DFT results

With DFT-PBEsol, we obtain for a (1 1 1)-oriented surface of AlCuAu2 (space group Pmm2) a surface energy of 1.15 J/m^2.
With DFT-r2SCAN, we obtain for the (100) surface of Si3As2H6 (space group I-43m) a surface energy of 0.02 J/m^2.
Calculations on a (0001)-oriented surface of FeMn5Ge3 (space group P6_3/mcm) with DFT-r2SCAN yield a surface energy of 1.24 J/m^2.
With DFT-r2SCAN, we obtain for a (10-11)-oriented surface of W3Zr2Si (space group P6_3/mmc) a surface energy of 2.66 J/m^2.
With r2SCAN+U+rVV10, we obtain for a (1 1 0)-oriented surface of rutile (TiO2) a surface energy of 1.07 J/m^2. In experiments on TiO2 (rutile, P42/mnm), the mean surface energy is 2.2 J/m² (calorimetry).
With r2SCAN+rVV10, we obtain for a (10-10)-oriented surface of InAgNi2 (space group P-3m1) (t_film = 14.6 Å) (remark: doubtful: it includes the strain energy of another functional's geometry) a surface energy of 1.57 J/m^2.
Calculations on a (1 1 0)-oriented surface of PbO2 (space group I4/m) (t_film = 15.9 Å) with SevenNet-l3i5+D3(BJ) (machine-learned potential) yield a surface energy of 0.52 J/m^2.
Calculations on a (0 0 1)-oriented surface of CeMg2Si2-type Pd2BaAs2 with DFT-r2SCAN yield a surface energy of 0.62 J/m^2.
With DFT-PBEsol, we obtain for a (1 0 0)-oriented surface of CuSr2Ge2O7 (space group P-42_1m) (t_film = 4.1 Å) a surface energy of 0.81 J/m^2.
Calculations on a (1 1 2)-oriented surface of Ga2MgSiN4 (space group I-42m) with DFT-r2SCAN (remark: may be polar) yield a surface energy of 2.77 J/m^2.
Calculations on a (1 1 0)-oriented surface of ReNbS2Te2 (space group Imm2) (t_film = 15.3 Å) with PET-MAD-S 1.6 (machine-learned potential) yield a surface energy of 0.51 J/m^2.
Calculations on a (1 0 0)-oriented surface of orthorhombic CoNdO3 (spin polarization neglected) with DFT-r2SCAN yield a surface energy of 1.67 J/m^2.